DFT results

Compound  Symmetry  Theory  Remark  Energy of H2O's fragments side by side in r2SCAN [eV]
SnZr3N(100) slab  Pm-3m  r2SCAN  on the Zr2N side of (100), O next to Zr, H to N  -1.11